Computed values

Crystal, Symmetry, Method, Remark, Result
InWTiC, P6_3mc, LAK, -, cell volume V 120.7 Å³; number of atoms in the cell 8
NdTm3S6, P21/m, r2SCAN, -, cell volume 427.0 Å³; number of atoms in the cell 20
NbTaK2O6, P4/mmm, PBEsol, -, cell volume V 126.8 Å³; number of atoms in the cell 10; volume per atom 12.68 Å³
SnSSe, Cm, PBE+D3(BJ), -, unit cell volume (24 atoms) 577.8 Å³; volume per atom 24.07 Å³
rock-salt barium sulphide, Fm-3m, PBE, -, volume of the conventional unit cell (Z = 4) 268.0 Å³; volume per atom 33.50 Å³
InPd2Y2, P4/mbm, r2SCAN, -, unit cell volume (10 atoms) 219.7 Å³
SnSi3, P-3m1, PET-OMAD-S (machine-learned potential), -, cell volume V (8 atoms) 186.0 Å³
Al2CuCr, P4/mmm, r2SCAN, -, cell volume V 54.72 Å³; number of formula units Z 1
Pt6RhCo, P4/mmm, r2SCAN, -, volume of the unit cell (Z = 1) 117.9 Å³; volume per atom 14.74 Å³
Pb2FeTaO6, P4/mmm, LDA, not the ground state; doubtful, unit-cell volume 119.5 Å³; number of atoms in the cell 10; volume per atom 11.95 Å³
TiTa2Sr3O9, P-3m1, r²SCAN+D3(BJ), -, unit-cell volume 189.8 Å³; number of formula units Z 1
Ti3Sn, Cmcm, PBEsol, -, conventional cell volume 277.4 Å³; number of formula units Z 4; volume per atom 17.34 Å³